{"compound": "Li2ScTl", "space_group": "#225", "method": "PBEsol, harmonic", "PBEsol first phonon gap edge ratio (upper/lower, 1 if gapless)": 1.22, "E_ZPE from PBEsol phonons [meV per atom]": 44.4, "harmonic lattice entropy at 298 K from PBEsol phonons [J/(mol K)]": 118.4}
{"compound": "Li3ZnSbO5", "space_group": "Cm", "system": "element: Sb", "method": "PBEsol, harmonic", "PBEsol first phonon gap edge ratio (upper/lower, 1 if gapless)": 1, "E_ZPE from PBEsol phonons [meV per atom]": 64.9, "harmonic lattice entropy at 298 K from PBEsol phonons [J/(mol K)]": 185, "average Sb vibrational frequency (PBEsol) [cm⁻¹]": 230, "antimony mean force constant ⟨F⟩ calculated with PBEsol [N/m]": 561, "PBEsol rms displacement of Sb along one axis at 0 K [Å]": 0.0301}
{"compound": "KTlI2", "space_group": "#123", "system": "element: Tl", "method": "PBEsol, harmonic", "PBEsol first phonon gap edge ratio (upper/lower, 1 if gapless)": 1, "E_ZPE from PBEsol phonons [meV per atom]": 10.7, "harmonic lattice entropy at 298 K from PBEsol phonons [J/(mol K)]": 240.0, "constant-volume heat capacity at 298 K (PBEsol, harmonic approximation) [J/(mol K)]": 99.2, "average Tl vibrational frequency (PBEsol) [cm⁻¹]": 32, "PBEsol rms displacement of Tl along one axis at 298 K [Å]": 0.228}
{"compound": "PbGeTeO6", "space_group": "#149", "system": "element: Te", "method": "PBEsol, harmonic", "PBEsol first phonon gap edge ratio (upper/lower, 1 if gapless)": 1.03, "E_ZPE from PBEsol phonons [meV per atom]": 67.4, "harmonic lattice entropy at 298 K from PBEsol phonons [J/(mol K)]": 188.1, "constant-volume heat capacity at 298 K (PBEsol, harmonic approximation) [J/(mol K)]": 169.2, "average Te vibrational frequency (PBEsol) [cm⁻¹]": 245, "PBEsol rms displacement of Te along one axis at 298 K [Å]": 0.067}
{"compound": "Os2SiB2", "space_group": "#139", "method": "PBEsol, harmonic", "PBEsol first phonon gap edge ratio (upper/lower, 1 if gapless)": 1.19, "E_ZPE from PBEsol phonons [meV per atom]": 68.9, "harmonic lattice entropy at 298 K from PBEsol phonons [J/(mol K)]": 89.0}
{"compound": "Ca3La2N3", "space_group": "#139", "method": "PBEsol, harmonic", "PBEsol first phonon gap edge ratio (upper/lower, 1 if gapless)": 1, "E_ZPE from PBEsol phonons [meV per atom]": 37.9, "harmonic lattice entropy at 298 K from PBEsol phonons [J/(mol K)]": 240.8, "constant-volume heat capacity at 298 K (PBEsol, harmonic approximation) [J/(mol K)]": 181.6}
{"compound": "ThSe", "space_group": "Fm-3m", "system": "at: X", "method": "PBEsol, harmonic", "PBEsol first phonon gap edge ratio (upper/lower, 1 if gapless)": 1.93, "E_ZPE from PBEsol phonons [meV per atom]": 24.6, "harmonic lattice entropy at 298 K from PBEsol phonons [J/(mol K)]": 81.0, "lowest phonon frequency at the X point (PBEsol, negative values indicate imaginary frequencies) [cm⁻¹]": 27}
{"compound": "MgPd2Ga", "space_group": "#225", "method": "PBEsol, harmonic", "PBEsol first phonon gap edge ratio (upper/lower, 1 if gapless)": 1.68, "E_ZPE from PBEsol phonons [meV per atom]": 29.2, "harmonic lattice entropy at 298 K from PBEsol phonons [J/(mol K)]": 143.6, "constant-volume heat capacity at 298 K (PBEsol, harmonic approximation) [J/(mol K)]": 94.0}
{"compound": "cubic ReO3", "method": "PBEsol, harmonic", "PBEsol first phonon gap edge ratio (upper/lower, 1 if gapless)": 1.32, "E_ZPE from PBEsol phonons [meV per atom]": 78.0, "harmonic lattice entropy at 298 K from PBEsol phonons [J/(mol K)]": 65.2, "constant-volume heat capacity at 298 K (PBEsol, harmonic approximation) [J/(mol K)]": 70.8, "measured": "standard entropy = 69.25 J/(mol K) (298 K), heat capacity = 74.4 J/(mol K) (298 K)"}
{"compound": "CsMg4P3", "space_group": "#123", "system": "element: Cs", "method": "PBEsol, harmonic", "PBEsol first phonon gap edge ratio (upper/lower, 1 if gapless)": 1, "E_ZPE from PBEsol phonons [meV per atom]": 39.1, "harmonic lattice entropy at 298 K from PBEsol phonons [J/(mol K)]": 242.4, "average Cs vibrational frequency (PBEsol) [cm⁻¹]": 45, "cesium mean force constant ⟨F⟩ calculated with PBEsol [N/m]": 17, "PBEsol rms displacement of Cs along one axis at 0 K [Å]": 0.0548}
{"compound": "KCuSe", "space_group": "#194", "system": "element: Cu", "method": "PBEsol, harmonic", "PBEsol first phonon gap edge ratio (upper/lower, 1 if gapless)": 1.1, "E_ZPE from PBEsol phonons [meV per atom]": 23.7, "harmonic lattice entropy at 298 K from PBEsol phonons [J/(mol K)]": 119.1, "constant-volume heat capacity at 298 K (PBEsol, harmonic approximation) [J/(mol K)]": 72.3, "average Cu vibrational frequency (PBEsol) [cm⁻¹]": 131, "PBEsol rms displacement of Cu along one axis at 298 K [Å]": 0.114}
{"compound": "ZrN", "space_group": "#129", "method": "PBEsol, harmonic", "PBEsol first phonon gap edge ratio (upper/lower, 1 if gapless)": 1, "E_ZPE from PBEsol phonons [meV per atom]": 54.0, "harmonic lattice entropy at 298 K from PBEsol phonons [J/(mol K)]": 46.0, "measured": "ZrN (cubic, Fm-3m): standard entropy = 38.9 J/(mol K) (298 K)"}
{"compound": "half-Heusler ScAuSn", "space_group": "F-43m", "system": "element: Au", "method": "PBEsol, harmonic", "PBEsol first phonon gap edge ratio (upper/lower, 1 if gapless)": 1.28, "E_ZPE from PBEsol phonons [meV per atom]": 27.4, "harmonic lattice entropy at 298 K from PBEsol phonons [J/(mol K)]": 109.8, "average Au vibrational frequency (PBEsol) [cm⁻¹]": 101, "gold mean force constant ⟨F⟩ calculated with PBEsol [N/m]": 140, "PBEsol rms displacement of Au along one axis at 0 K [Å]": 0.0317}
{"compound": "B2 MgAg", "space_group": "Pm-3m", "method": "PBEsol, harmonic", "PBEsol first phonon gap edge ratio (upper/lower, 1 if gapless)": 1.89, "E_ZPE from PBEsol phonons [meV per atom]": 28.0, "harmonic lattice entropy at 298 K from PBEsol phonons [J/(mol K)]": 75.6, "constant-volume heat capacity at 298 K (PBEsol, harmonic approximation) [J/(mol K)]": 47.2, "measured": "heat capacity = 48.8 J/(mol K) (290 to 373 K)"}
{"compound": "Ba3Er4O9", "space_group": "#146", "method": "PBEsol, harmonic", "PBEsol first phonon gap edge ratio (upper/lower, 1 if gapless)": 1, "E_ZPE from PBEsol phonons [meV per atom]": 47.1, "harmonic lattice entropy at 298 K from PBEsol phonons [J/(mol K)]": 448, "constant-volume heat capacity at 298 K (PBEsol, harmonic approximation) [J/(mol K)]": 342}
{"compound": "Nb5B2P", "space_group": "I4/mcm", "method": "PBEsol, harmonic", "PBEsol first phonon gap edge ratio (upper/lower, 1 if gapless)": 1.08, "E_ZPE from PBEsol phonons [meV per atom]": 57.6, "harmonic lattice entropy at 298 K from PBEsol phonons [J/(mol K)]": 160.8}
{"compound": "Li2ScCuSb2", "space_group": "P3m1", "system": "element: Sb", "method": "PBEsol, harmonic", "PBEsol first phonon gap edge ratio (upper/lower, 1 if gapless)": 1.16, "E_ZPE from PBEsol phonons [meV per atom]": 36.7, "harmonic lattice entropy at 298 K from PBEsol phonons [J/(mol K)]": 192.0, "average Sb vibrational frequency (PBEsol) [cm⁻¹]": 116, "antimony mean force constant ⟨F⟩ calculated with PBEsol [N/m]": 119, "PBEsol rms displacement of Sb along one axis at 0 K [Å]": 0.0382}
{"compound": "ZrRuSn", "space_group": "P-62m", "system": "element: Sn", "method": "PBEsol, harmonic", "PBEsol first phonon gap edge ratio (upper/lower, 1 if gapless)": 1, "E_ZPE from PBEsol phonons [meV per atom]": 28.2, "harmonic lattice entropy at 298 K from PBEsol phonons [J/(mol K)]": 105.0, "average Sn vibrational frequency (PBEsol) [cm⁻¹]": 151, "tin mean force constant ⟨F⟩ calculated with PBEsol [N/m]": 178, "PBEsol rms displacement of Sn along one axis at 0 K [Å]": 0.0336}
{"compound": "CsYCdSe3", "space_group": "#63", "system": "element: Cs", "method": "PBEsol, harmonic", "PBEsol first phonon gap edge ratio (upper/lower, 1 if gapless)": 1, "E_ZPE from PBEsol phonons [meV per atom]": 20.9, "harmonic lattice entropy at 298 K from PBEsol phonons [J/(mol K)]": 266.4, "average Cs vibrational frequency (PBEsol) [cm⁻¹]": 49, "cesium mean force constant ⟨F⟩ calculated with PBEsol [N/m]": 21, "PBEsol rms displacement of Cs along one axis at 0 K [Å]": 0.0537}
{"compound": "NaLiLu2O4", "space_group": "#160", "system": "element: Lu", "method": "PBEsol, harmonic", "PBEsol first phonon gap edge ratio (upper/lower, 1 if gapless)": 1.11, "E_ZPE from PBEsol phonons [meV per atom]": 55.1, "harmonic lattice entropy at 298 K from PBEsol phonons [J/(mol K)]": 180.8, "constant-volume heat capacity at 298 K (PBEsol, harmonic approximation) [J/(mol K)]": 164.8, "average Lu vibrational frequency (PBEsol) [cm⁻¹]": 137, "PBEsol rms displacement of Lu along one axis at 298 K [Å]": 0.067}
{"compound": "TiTaB4", "space_group": "#71", "method": "PBEsol, harmonic", "PBEsol first phonon gap edge ratio (upper/lower, 1 if gapless)": 1.26, "E_ZPE from PBEsol phonons [meV per atom]": 95.9, "harmonic lattice entropy at 298 K from PBEsol phonons [J/(mol K)]": 70.8, "constant-volume heat capacity at 298 K (PBEsol, harmonic approximation) [J/(mol K)]": 91.2}
{"compound": "ε-HfH2", "space_group": "#139", "method": "PBEsol, harmonic", "PBEsol first phonon gap edge ratio (upper/lower, 1 if gapless)": 5.45, "E_ZPE from PBEsol phonons [meV per atom]": 159.9, "harmonic lattice entropy at 298 K from PBEsol phonons [J/(mol K)]": 41.1, "constant-volume heat capacity at 298 K (PBEsol, harmonic approximation) [J/(mol K)]": 29.1}
{"compound": "CoNiBeSi", "space_group": "#216", "method": "PBEsol, harmonic", "PBEsol first phonon gap edge ratio (upper/lower, 1 if gapless)": 1.3, "E_ZPE from PBEsol phonons [meV per atom]": 53.7, "harmonic lattice entropy at 298 K from PBEsol phonons [J/(mol K)]": 85.6}
{"compound": "Li2SrS2", "space_group": "#164", "method": "PBEsol, harmonic", "PBEsol first phonon gap edge ratio (upper/lower, 1 if gapless)": 1, "E_ZPE from PBEsol phonons [meV per atom]": 43.8, "harmonic lattice entropy at 298 K from PBEsol phonons [J/(mol K)]": 129.0}